Computed values

* Ba2ScBiO6 [R-3]: r2SCAN (remark: doubtful) lowest optical phonon at the zone centre (negative if imaginary) 34.36 cm⁻¹, mean electronic relative permittivity 4.638, long-wavelength refractive index (mean over directions) 2.154
* SrMgO2 [Pnma]: r2SCAN shear modulus 68 GPa, Young's modulus 169 GPa
* barium digermanate [Cmce], substitutional Sb impurity at the Ge site, at (0, 0.17, 0.82), Wyckoff 8f, defect E_form minimized over allowed chemical potentials: r2SCAN with HSE06 band edges (remark: further charges may be stable) formation energy with Fermi level at valence band top (charge +1) -2.60 eV, formation energy with Fermi level at valence band top (charge -1) 5.14 eV
* Y5Ta2O12 [C2/m]: r2SCAN energy of formation -3.63 eV/atom
* YTiS3 [Pnma]: r2SCAN states at the Fermi level per eV per atom of its element (Y 4d) 0.032, states at the Fermi level per eV per atom of its element (Ti 3d) 0.56, states at the Fermi level per eV per atom of its element (S 3p) 0.037
* antiperovskite Ca3BiN [Pm-3m], O on Bi's site: r2SCAN with HSE06 band edges zero phonon line (hole capture at charge 0) 0.57 eV, relaxation energy (hole capture at charge 0) 0.39 eV, mean phonon energy (hole capture at charge 0) 35 meV, lower bound on the Huang Rhys factor (hole capture at charge 0) 11.1, classical barrier to nonradiative capture (hole capture at charge 0) 0.02 eV
* ZnSe0.929O0.071 [P6_3mc], statistically disordered mixed crystal: r2SCAN mean nearest neighbour distances (Zn–Se) 2.45 Å, mean nearest neighbour distances (Zn–O) 2.07 Å
* zinc-blende beryllium sulfide, +1% equibiaxial strain in (110): r2SCAN energy relative to the unstrained cell 1.908 meV/atom, mean in-plane stress, positive in tension 2.195 GPa
* PbHg3ZnTe5 [R3m], lattice parameters set to CdHg3ZnTe5 values: PBEsol (remark: without LO-TO splitting) top optical phonon 189 cm-1
* TiMoZn4 [F-43m]: r2SCAN theoretical band gap 0.00 eV
* Ti3Ir on Ge(110): r2SCAN interface energy 0.19 J/m²
* SiWCN [P3m1]: r2SCAN volume 10.9 Å³/atom
* TaZrV2N4 [Pmm2]: MACE-MPA-0 (machine-learned potential) volume 10.3 Å³/atom
* Cd3SbCl3 [Pm]: PET-OMat-S (machine-learned potential) (remark: without LO-TO splitting) top optical phonon 224 cm-1
* C10H13N5O4 [P21]: r2SCAN+rVV10 energy above hull 232 meV/atom, cohesive energy 4.75 eV/atom, density 1.56 g/cm³
* o-Fe7C3 [Pnma], dilute substitutional O impurity at the C site: r2SCAN heat of solution at saturation 1.61 eV, change of volume 4.7 Å³ per solute atom, solute moment 0.3 μB
* Sr5SeS4 [C2/m], substitutional N impurity at the S site, Wyckoff position 4i (0.2, 0, 0.3), at the chemical potential limit that most favours the defect: r2SCAN+rVV10 with HSE06 band edges (remark: further charges may be stable) formation energy with Fermi level in mid gap 1.43 eV
* K2ScInO4 [P-6m2], 2/2 SL: PBEsol energy of formation -2.26 eV/atom
* Ni3Ga2Al2 [R-3m]: r2SCAN volume 13.0 Å³/atom
* SrAg2GeSi [I4mm]: PBEsol volume 20.2 Å³/atom
* film of RbHgF3(110) on GaAs(110): r2SCAN+rVV10 with HSE06 band edges valence offset (film less substrate) -2.07 eV, conduction offset (film less substrate) -1.15 eV
* SrInI2Br [Cmcm]: r2SCAN+rVV10 mean electron mass 0.57 m_e
* Mn2Co2IrPdAl2 [P-4m2]: r2SCAN (remark: metallic, and in good metals electrons carry most of the heat) bulk over shear modulus 1.93, longitudinal sound speed 5.72 km/s, transverse sound speed 3.17 km/s, mean sound speed 3.53 km/s, Debye temperature 447 K, minimum lattice thermal conductivity 1.2 W/(m K)
* W2Se3Te [P3m1], biaxially strained by +3% in the (0001) plane, cell otherwise fixed: HSE06 theoretical band gap 0.80 eV